Computed values

compound, space group, theory, result
CaMg2Co9, R-3m, r²SCAN + SOC, "orbital moments (spins along a, Ca) -0.002 μB"
Pt6RhZr, P4/mmm, r²SCAN + SOC, "orbital moments (spins along c, Zr) -0.004 μB"
IrNi4Zr, F-43m, r²SCAN + SOC, "orbital moments (spins along a, Zr) -0.002 μB; orbital moments (spins along a, Ni) 0.006 μB; orbital moments (spins along a, Ir) 0.091 μB"
FeLa6As2, P-62m, r²SCAN + SOC, "orbital moments (spins along c, Fe) 0.049 μB"
NiCo4, Immm, r²SCAN + SOC, "orbital moments (spins along c, Ni) 0.042 μB; orbital moments (spins along b, Ni) 0.042 μB"
Cu2Pd3Mn2, C2/m, r²SCAN + SOC, "orbital moments (spins along b, Cu) 0.003 μB"
HfCo4Ir, F-43m, r²SCAN + SOC, "orbital moments (spins along a, Hf) -0.024 μB; orbital moments (spins along a, Co) 0.068 μB; orbital moments (spins along a, Ir) 0.111 μB"
Ir3Cr, Pmmn, r²SCAN + SOC, "orbital moments (spins along c, Cr) 0.105 μB; orbital moments (spins along a, Cr) 0.066 μB"
Pt12Mn3W, P4/mmm, r²SCAN + SOC, "orbital moments (spins along c, W) -0.015 μB"
Y12Co6Al, Im-3, r²SCAN + SOC, "orbital moments (spins along a, Y) -0.004 μB; orbital moments (spins along a, Co) 0.047 μB"
MoNaFr2Cl6, Fm-3m, r²SCAN + SOC, "orbital moments (spins along c, Mo) -0.057 μB; orbital moments (spins along a, Mo) -0.056 μB"
TiTaPd6, P4/mmm, r²SCAN + SOC, "orbital moments (spins along c, Ti) 0.023 μB"
RhCo2Fe3, P4/mmm, r²SCAN + SOC, "orbital moments (spins along c, Co) 0.059 μB; orbital moments (spins along a, Co) 0.059 μB"
Sc2Mn3Ni, P63/mmc, r²SCAN + SOC, "orbital moments (spins along b, Ni) 0.013 μB"
CrGaF5, C2/c, r²SCAN + SOC, "orbital moments (spins along b, Cr) -0.036 μB"
MnTiYSi2, I-4m2, r²SCAN + SOC, "orbital moments (spins along c, Y) 0.000 μB"
Ti3CoNi2, P-3m1, r²SCAN + SOC, "orbital moments (spins along c, Co) 0.045 μB; orbital moments (spins along a, Co) 0.045 μB"
Ir3Rh2Co2, C2/m, r²SCAN + SOC, "orbital moments (spins along b, Rh) -0.011 μB"
CuNiCoSi, F-43m, r²SCAN + SOC, "orbital moments (spins along c, Co) 0.038 μB; orbital moments (spins along c, Ni) 0.004 μB; orbital moments (spins along a, Co) 0.042 μB; orbital moments (spins along a, Ni) 0.000 μB"
Nb2Co2Ni, Immm, r²SCAN + SOC, "orbital moments (spins along a, Nb) -0.002 μB; orbital moments (spins along a, Co) 0.034 μB; orbital moments (spins along a, Ni) 0.019 μB; orbital moments (spins along b, Nb) -0.003 μB; orbital moments (spins along b, Co) 0.039 μB; orbital moments (spins along b, Ni) 0.016 μB"
Sn4Mn6LaGe2, P6/mmm, r²SCAN + SOC, "orbital moments (spins along c, La) -0.004 μB"
LaVSi3, P63/mmc, r²SCAN + SOC, "orbital moments (spins along c, V) -0.011 μB; orbital moments (spins along a, V) -0.017 μB"
PtRhMn6, P4/mmm, r²SCAN + SOC, "orbital moments (spins along a, Rh) 0.016 μB; orbital moments (spins along a, Pt) 0.027 μB; orbital moments (spins along c, Pt) 0.019 μB"
VCrInF6, P312, r²SCAN + SOC, "orbital moments (spins along c, Cr) -0.026 μB; orbital moments (spins along c, V) -0.029 μB; orbital moments (spins along [1 −1 0], Cr) -0.026 μB; orbital moments (spins along [1 −1 0], V) -0.026 μB"
Pt2Rh9Ni, P4/mmm, r²SCAN + SOC, "orbital moments (spins along a, Ni) 0.046 μB"
MnNiRhSn, I-4m2, r²SCAN + SOC, "orbital moments (spins along c, Ni) 0.039 μB; orbital moments (spins along a, Ni) 0.025 μB"
RhNi2Sc, P4/mmm, r²SCAN + SOC, "orbital moments (spins along c, Ni) 0.037 μB; orbital moments (spins along a, Ni) 0.032 μB"
CaMgMnO4F, C2/c, r²SCAN + SOC, "orbital moments (spins along b, Mn) -0.023 μB"
Al2CoMn, P4/mmm, r²SCAN + SOC, "orbital moments (spins along a, Co) 0.033 μB"
VMnF6, P-1, r²SCAN + SOC, "orbital moments (spins along [1 −0.15 −0.32], Mn) -0.003 μB; orbital moments (spins along [1 −0.15 −0.32], V) -0.029 μB; orbital moments (spins along [1 −3 −4], Mn) -0.004 μB; orbital moments (spins along [1 −3 −4], V) -0.019 μB"
Ni3Co4, P63/m, r²SCAN + SOC, "orbital moments (spins along c, Ni) 0.042 μB; orbital moments (spins along a, Ni) 0.042 μB"
SrCu2F11, I4/mcm, r²SCAN + SOC, "orbital moments (spins along c, Cu) 0.032 μB; orbital moments (spins along a, Cu) 0.018 μB"